Computed values

Crystal  Symmetry  experiment  Functional  Remark  Formation enthalpy [eV per atom]
intermetallic BaPt2Ga2  Fddd  -  r2SCAN meta-GGA  -  -0.90
Pb5Bi4Ge2Te13  P1  -  r2SCAN+rVV10  -  -0.28
Rb3Pr2PmO6  C2/m  -  r2SCAN meta-GGA  -  -2.77
lanthanum gallium silicide LaGaSi  Pmma  -  r2SCAN meta-GGA  -  -0.80
Cs3TiMo2(SO4)6  P-1  -  r2SCAN+U  -  -1.96
erbium copper tungsten oxide ErCuW2O8  P-1  -  r2SCAN meta-GGA  -  -2.47
sodium actinium tungsten oxide NaAcW2O8  I-4  -  r2SCAN meta-GGA  -  -2.76
Bi4Se4IBr3  Cm  -  rVV10  -  -0.66
Ba5Sb3H  I4/mcm  -  r2SCAN+rVV10  -  -1.22
Cs2HfTe3O12  R-3m  -  r2SCAN meta-GGA  -  -1.80
Mn2PtAu6  C2/m  -  r2SCAN meta-GGA  -  -0.24
potassium metavanadate  Pbcm  formation enthalpy = -1170 kJ/mol (orthorhombic)  HSE06 hybrid DFT  -  -2.41
barium platinum titanium oxide Ba6PtTi5O18  P3m1  -  HSE06 hybrid DFT  -  -2.96
AgCd2AlO4  I-42m  -  r2SCAN meta-GGA  -  -1.63
tantalum niobium tin carbide Ta2NbSnC2  P6_3/mmc  -  r2SCAN meta-GGA  -  -0.46
GeBi2Te4  I-4m2  GeBi2Te4 (R-3m): formation enthalpy = -149.8 kJ/mol (298 K, EMF)  GGA-PBEsol  -  -0.05
intermetallic BaMgPtGa2  Imm2  -  r2SCAN meta-GGA  -  -0.66
Si2Te  Cmcm  -  mBEEF  doubtful: it includes the strain energy of another functional's geometry  0.01
Pb2EuI6  R-3m  -  r2SCAN+rVV10  -  -1.10
strontium gold silicide SrAuSi2  P2_1/m  -  r2SCAN meta-GGA  -  -0.48
MoTiSiGe3  C2  -  SCAN  doubtful: it includes the strain energy of another functional's geometry  -0.31
copper zinc silicon sulfide  Pc  -  r2SCAN meta-GGA  -  -0.68
Sc5Sb4Se  I4/m  -  GGA-PBEsol  -  -1.12
Nb3Br7Cl  P3m1  -  r2SCAN+rVV10  -  -1.18